{"formula": "Er2O2S", "sg": "P-3m1", "xc": "r2SCAN", "remark": "4f moments left out", "magnetic moment [μB per formula unit]": 0.00}